First-principles data

formula, space group, theory, L*, a* value, b* (CIELAB color), chroma (C*ab)
LaNiRuP2, I-4m2, DFT-r2SCAN, 74, 1, 3, 3
ScHf2Pt2, P4/mbm, DFT-r2SCAN, 79, -2, 8, 8
Sb16S3, R-3m, r2SCAN+rVV10, 84, 0.00, -4, 4
LiScTl2, P4/mmm, DFT-r2SCAN, 83, 0.00, 4, 4
LaScMgSn2, I-4m2, DFT-r2SCAN, 74, 1, 6, 6
Sr4La2Bi3O2, I4/mmm, r2SCAN+rVV10, 65, -5, -1, 5
SrPd4Si4, P4_2/nmc, DFT-r2SCAN, 79, -2, 4, 5
CaAu2In2, P2_1/m, DFT-r2SCAN, 85, -1, 0.00, 1